First-principles data

## tetragonal intermetallic RhAu₈ (I4/mmm)
r2SCAN meta-GGA results
DOS at the Fermi level: 0.50 per eV per atom

## tetragonal intermetallic NbPt₁₂Al₃ (P4/mmm)
r2SCAN meta-GGA results
lightness (L*): 83
CIE 1976 a* coordinate: -2
b* (CIELAB color): 0.00
colour coordinate C* (CIELAB): 2

## triclinic intermetallic Sr₁₃Ni₂ (P-1)
r2SCAN meta-GGA results
modulus of rigidity (G): 8.3 GPa
elastic modulus (E): 20.8 GPa
Poisson's ratio σ: 0.25
density: 2.85 g/cm^3
modulus of hydrostatic compression: 13.7 GPa
Ranganathan–Ostoja-Starzewski anisotropy index: 0.98

## tetragonal technetium iron silicide (Tc₂Fe₃Si) (I4₁/amd)
r2SCAN meta-GGA results
remark: the magnetic order is undecided
net spin moment: 0.0 μ_B/atom

## In₀.₆₈₇₅Al₀.₃₁₂₅As₀.₃₁₂₅P₀.₆₈₇₅–In₀.₅Ga₀.₅As₀.₉₃₇₅P₀.₀₆₂₅ heterointerface on InP(110)
HSE06 with spin–orbit coupling results
CBO (In₀.₅Ga₀.₅As₀.₉₃₇₅P₀.₀₆₂₅ − In₀.₆₈₇₅Al₀.₃₁₂₅As₀.₃₁₂₅P₀.₆₈₇₅): -0.471 eV
VBO (In₀.₆₈₇₅Al₀.₃₁₂₅As₀.₃₁₂₅P₀.₆₈₇₅ − In₀.₅Ga₀.₅As₀.₉₃₇₅P₀.₀₆₂₅): -0.380 eV
calculated Eg(In₀.₆₈₇₅Al₀.₃₁₂₅As₀.₃₁₂₅P₀.₆₈₇₅): 1.534 eV
calculated Eg(In₀.₅Ga₀.₅As₀.₉₃₇₅P₀.₀₆₂₅): 0.683 eV

## tetragonal intermetallic Sc₅ZrNi₄ (P4/mmm), (101) facet, top layer Ni, then Sc and Ni
r2SCAN meta-GGA results
specific surface energy: 1.8 J m-2

## monoclinic rubidium cobalt platinum sulfide (Rb₂CoPt₂S₄) (C2/m)
r2SCAN+rVV10 shifted to the HSE06 gap results
refractive index nb at 589 nm: 2.57
refractive index at 589 nm at 60° to the c axis: 2.67
refractive index at 589 nm in a direction 30° from the a axis: 2.95

## alpha-CsPbI3 (Pm-3m)
r2SCAN+rVV10 results
mean Cs Bader volume: 47.7 Å3
mean Pb Bader volume: 25.2 Å3
mean I Bader volume: 56.4 Å3